Calculated properties

evGW0 from r2SCAN gives tetragonal CsGaGe₄Se₁₀ (space group I4̄) a least direct gap by evGW0 of 3.86 eV.
evGW0 from r2SCAN predicts that Sr2TaO3N (space group Immm) has a least direct gap by evGW0 of 2.30 eV.